First-principles data

Q: What does r²SCAN+rVV10 give for tetragonal As4BeCdSn2 in I-4, no. 82?
A: The elastic constant (C16) is -0.1 GPa.

Task: estimate the r²SCAN result for hexagonal Nb6Sn6Y in P6/mmm, no. 191.
Answer: elastic constant (C11) 244 GPa, elastic constant (C12) 81.3 GPa, elastic constant (C13) 61.2 GPa, elastic constant (C33) 234 GPa and elastic constant (C44) 76.4 GPa

Task: estimate the r²SCAN result for MnCu6Zn in C2/m.
Answer: elastic constant (C44) 95.8 GPa, elastic constant (C55) 51.3 GPa, elastic constant (C66) 87.7 GPa, elastic constant (C15) -28.5 GPa, elastic constant (C25) -2.9 GPa and elastic constant (C35) 32.5 GPa

Q: What does r²SCAN give for orthorhombic Bi2NbRh2Y in Pmn2_1, no. 31?
A: The elastic constant (C44) is 49.9 GPa, the elastic constant (C55) is 48.6 GPa and the elastic constant (C66) is 51.0 GPa.

Task: estimate the r²SCAN result for V2Pd4Au3 in C2/m.
Answer: elastic constant (C46) 17.5 GPa

Q: What does r²SCAN+rVV10 give for monoclinic C8H5NO8U in C2/c, no. 15?
A: The elastic constant (C46) is 8.1 GPa.

Q: What does r²SCAN give for orthorhombic NiPtRuV in Pmmm, no. 47?
A: The elastic constant (C44) is 182 GPa, the elastic constant (C55) is 169 GPa and the elastic constant (C66) is 181 GPa.

Task: estimate the r²SCAN result for monoclinic Ba2Ca2Sr3 in C2/m, no. 12.
Answer: elastic constant (C11) 17.8 GPa, elastic constant (C12) 9.5 GPa, elastic constant (C13) 6.3 GPa, elastic constant (C22) 18.1 GPa, elastic constant (C23) 9.8 GPa and elastic constant (C33) 20.7 GPa